According to Boltzmann equation in r²SCAN, Mg2HgF6 (P-31m) has a fractional contribution of intermode tunnelling to κph at room temperature from the phonon Boltzmann equation in r2SCAN of 8 %, an average lattice thermal conductivity at room temperature (r2SCAN) of 4.5 W m-1 K-1, an anisotropy factor κ_lat(max)/κ_lat(min) at room temperature from the BTE with the r2SCAN meta-GGA of 1.28, a lowest principal lattice thermal conductivity at room temperature from the phonon Boltzmann equation with r2SCAN force constants of 3.79 W m-1 K-1 and a mean phonon Γ/ω (r2SCAN, 300 K) of 2.7 %.
According to SevenNet-l3i5 (machine-learned potential), Ti2CSi (No. 166) (-0.8% isotropic strain within the (0001) plane) has an energy relative to the unstrained structure of 1.471 meV atom⁻¹ and a mean in-plane stress (negative in compression) of -2.307 GPa.
At the DFT-PBE level, caesium oxide (Cs2O) (No. 137) shows a density of 4.60 g/cm^3, an E_hull (compound itself excluded from the hull) of 79 meV atom⁻¹ and an E_coh per atom of 2.42 eV atom⁻¹. In experiments on Cs2O (hexagonal, R-3m), the density is 4.65 g/cm³ (298 K) and the cohesive energy is 2.4995 eV per atom (0 K).
At the DFT-PBEsol level, the Ca-La-Mg compound CaLaMg2 (No. 225) shows a magnetic moment of 0.00 μ_B/atom.